Computed values

RbZn2(BO3)Cl2 (space group R32), electrons by r²SCAN + SOC → Seebeck coefficient at 900 K (doping 1e+18 per cm³) -547 μV/K, Seebeck coefficient at 900 K (doping 1e+19 per cm³) -350 μV/K, Seebeck coefficient at 900 K (doping 1e+20 per cm³) -166 μV/K
HfZrSeS5 (space group Pm), holes by r²SCAN + SOC (remark: The undoped crystal's own electrons and holes change the coefficient by 10 μV/K or more up to 10¹⁸ per cm³ at 900 K, and the second set's often at heavier doping and lower temperature too. Those values hang on the gap, and on giving electrons and holes the same relaxation time. r2SCAN usually makes a gap too narrow. HSE06 gives these bands a gap of 1.76 eV) → Seebeck coefficient at 900 K (doping 1e+18 per cm³) 675 μV/K, Seebeck coefficient at 900 K (doping 1e+19 per cm³) 518 μV/K, Seebeck coefficient at 900 K (doping 1e+20 per cm³) 321 μV/K, Seebeck coefficient at 900 K (doping 1e+21 per cm³) 139 μV/K
BaMoO4 (space group P21/m), holes by r²SCAN + SOC → Seebeck coefficient at 900 K (doping 1e+18 per cm³) 838 μV/K, Seebeck coefficient at 900 K (doping 1e+19 per cm³) 640 μV/K, Seebeck coefficient at 900 K (doping 1e+20 per cm³) 441 μV/K, Seebeck coefficient at 900 K (doping 1e+21 per cm³) 242 μV/K
Na2MgAlF7 (space group Imma), holes by HSE06 + SOC (remark: The holes are so heavy that they may hop rather than move in bands, which the calculation assumes) → Seebeck coefficient at 900 K (doping 1e+18 per cm³) 892 μV/K, Seebeck coefficient at 900 K (doping 1e+19 per cm³) 694 μV/K, Seebeck coefficient at 900 K (doping 1e+20 per cm³) 495 μV/K, Seebeck coefficient at 900 K (doping 1e+21 per cm³) 298 μV/K
CaC2-III, holes by r²SCAN + SOC → Seebeck coefficient at 900 K (doping 1e+18 per cm³) 855 μV/K, Seebeck coefficient at 900 K (doping 1e+19 per cm³) 656 μV/K, Seebeck coefficient at 900 K (doping 1e+20 per cm³) 458 μV/K, Seebeck coefficient at 900 K (doping 1e+21 per cm³) 260 μV/K
perovskite RbCaH3, electrons by HSE06 + SOC → Seebeck coefficient at 900 K (doping 1e+18 per cm³) -642 μV/K, Seebeck coefficient at 900 K (doping 1e+19 per cm³) -444 μV/K, Seebeck coefficient at 900 K (doping 1e+20 per cm³) -251 μV/K, Seebeck coefficient at 900 K (doping 1e+21 per cm³) -92 μV/K
yttrium aluminum oxide (Y4Al4O11) (space group P1, triclinic), holes by HSE06 + SOC → Seebeck coefficient at 900 K (doping 1e+18 per cm³) 669 μV/K, Seebeck coefficient at 900 K (doping 1e+19 per cm³) 471 μV/K, Seebeck coefficient at 900 K (doping 1e+20 per cm³) 273 μV/K, Seebeck coefficient at 900 K (doping 1e+21 per cm³) 87 μV/K
Y4N2SeS2 (space group C2/m, monoclinic), electrons by HSE06 + SOC → Seebeck coefficient at 900 K (doping 1e+18 per cm³) -664 μV/K, Seebeck coefficient at 900 K (doping 1e+19 per cm³) -466 μV/K, Seebeck coefficient at 900 K (doping 1e+20 per cm³) -268 μV/K, Seebeck coefficient at 900 K (doping 1e+21 per cm³) -78 μV/K
sodium cadmium antimonide (NaCdSb) (space group Pnma, orthorhombic), holes by HSE06 + SOC → Seebeck coefficient at 900 K (doping 1e+18 per cm³) -142 μV/K, Seebeck coefficient at 900 K (doping 1e+19 per cm³) 245 μV/K, Seebeck coefficient at 900 K (doping 1e+20 per cm³) 204 μV/K, Seebeck coefficient at 900 K (doping 1e+21 per cm³) 69 μV/K
strontium oxide (SrO) (space group Pm-3m, cubic), electrons by r²SCAN + SOC → Seebeck coefficient at 900 K (doping 1e+18 per cm³) -653 μV/K, Seebeck coefficient at 900 K (doping 1e+19 per cm³) -455 μV/K, Seebeck coefficient at 900 K (doping 1e+20 per cm³) -261 μV/K, Seebeck coefficient at 900 K (doping 1e+21 per cm³) -98 μV/K
Ag2HgGeS4 (space group Pc, monoclinic), electrons by HSE06 + SOC → Seebeck coefficient at 900 K (doping 1e+18 per cm³) -415 μV/K, Seebeck coefficient at 900 K (doping 1e+19 per cm³) -225 μV/K, Seebeck coefficient at 900 K (doping 1e+20 per cm³) -82 μV/K
Sb2SeS2 (space group C2/m, monoclinic), electrons by HSE06 + SOC → Seebeck coefficient at 900 K (doping 1e+18 per cm³) -621 μV/K, Seebeck coefficient at 900 K (doping 1e+19 per cm³) -424 μV/K, Seebeck coefficient at 900 K (doping 1e+20 per cm³) -229 μV/K, Seebeck coefficient at 900 K (doping 1e+21 per cm³) -63 μV/K